Simulation summary

Within r2SCAN with spin-orbit coupling, self-consistent, Cr5Te8 (space group P-3m1) is found to have a MAE per unit volume K in r2SCAN with self-consistent spin-orbit coupling of 0.17 MJ/m³ and a MAE per magnetic atom (r2SCAN, self-consistent) of 0.071 meV.
Within r2SCAN with spin-orbit coupling, self-consistent, Y4Co18NiOs (space group Imm2, #44) is found to have a MAE per unit volume K in r2SCAN with self-consistent spin-orbit coupling of 1.80 MJ/m³ and a MAE per magnetic atom (r2SCAN, self-consistent) of 0.199 meV.
Within r2SCAN with spin-orbit coupling, self-consistent, Mn5OsIrGa (space group Pmm2, #25) is found to have a MAE per unit volume K in r2SCAN with self-consistent spin-orbit coupling of 11.89 MJ/m³ and a MAE per magnetic atom (r2SCAN, self-consistent) of 1.647 meV.